Calculated properties

BaIrSn5 intermetallic (space group P4/mmm, no. 123) / r²SCAN / unit cell volume 183.2 Å³ / number of atoms in the cell 7
Os2Be2Al intermetallic (space group P4/mbm, no. 127) / OFR2 / conventional cell volume (10 atoms) 110.2 Å³ / volume per atom 11.02 Å³
C49 HfSi2 (space group Cmcm) / LDA / volume of the unit cell (Z = 4) 186.5 Å³
Ta4MoPd (space group P4/mmm) / AM05 / volume of the conventional unit cell (Z = 1) 100.1 Å³
barium nickel tantalum oxide (Ba3NiTa2O9) (space group P-3m1, no. 164) / LDA / cell volume (Z = 1) 193.0 Å³
Ti3MoAl2 (space group P-3m1) / r²SCAN / conventional cell volume 95.64 Å³ / number of formula units Z 1
Mn2Pt3Al intermetallic (space group Cmmm, no. 65) / r²SCAN / cell volume (Z = 4) 350.9 Å³
V2FePt intermetallic (space group P4/mmm, no. 123) / r²SCAN / volume of the unit cell 54.76 Å³ / number of atoms in the cell 4
YSc2Ir3 intermetallic (space group P4/mmm, no. 123) / PBEsol / unit-cell volume (6 atoms) 103.4 Å³ / volume per atom 17.24 Å³
cesium erbium cadmium telluride (CsErCdTe3) (space group Cmcm, no. 63) / PBEsol / unit cell volume 864.0 Å³ / number of atoms in the cell 24 / volume per atom 36.00 Å³
TbAg2In (space group Fm-3m) / PBE / volume of the conventional unit cell 345.6 Å³ / number of formula units Z 4 / volume per atom 21.60 Å³
lanthanum platinum phosphide (LaPtP) (space group P6_3/mmc, no. 194) / r²SCAN / conventional cell volume (12 atoms) 254.5 Å³ / volume per atom 21.21 Å³
Zn2CdHg2Se2Te3 (space group Cm, no. 8) / PET-OMAD-S (machine-learned potential) / conventional cell volume 587.1 Å³ / number of formula units Z 2
Cu3Co5 intermetallic (space group Pmm2, no. 25) / EAM (force field) / unit cell volume 91.14 Å³ / number of formula units Z 1 / volume per atom 11.39 Å³
ordered Mg0.5Zn0.5Se (space group P-6m2, no. 187) / PBEsol / unit cell volume (4 atoms) 92.68 Å³
Ga2PCl (space group P-6m2, no. 187) / rev-vdW-DF2 / conventional cell volume 230.8 Å³ / number of formula units Z 2 / volume per atom 28.85 Å³